Computed values

Compound; Space group; Theory; Plasma frequency [eV]; Root-mean-square Fermi velocity [×10⁵ m/s]; ρ·λ [×10⁻¹⁶ Ω m²]; Lowest free-carrier plasma energy [eV]; Largest principal plasma frequency [eV]; Best-axis ρλ [×10⁻¹⁶ Ω m²]
ordered Hf₀.₅Ti₀.₅P; No. 187; r²SCAN; 2.75; 3.70; 26.0; 2.02; 3.05; 22.3
V-Pt-Zn compound VPt₄Zn₃; No. 123; r²SCAN; 4.20; 5.29; 16.3; 3.75; 4.40; 14.9
WNi2Ir; I-4m2; r²SCAN; 4.60; 4.11; 10.4; 4.46; 4.86; 8.86
CaAlSi2; Pnma; r²SCAN; 3.72; 5.33; 21.3; 2.62; 5.10; 13.4
strontium nickel germanide (SrNi₂Ge₂); No. 129; r²SCAN; 4.64; 5.23; 12.3; 3.11; 5.24; 9.37
Ni-Ir compound NiIr₂; No. 12; r²SCAN; 3.88; 2.53; 9.22; 3.15; 4.96; 5.90
Pd-Cu-Ag-Au compound PdCuAgAu; No. 99; r²SCAN; 6.87; 10.2; 11.1; 6.74; 7.14; 11.1
Ba-Pd-Bi compound Ba₂PdBi₃; No. 25; r2SCAN+rVV10; 2.54; 4.92; 38.0; 2.17; 2.84; 31.8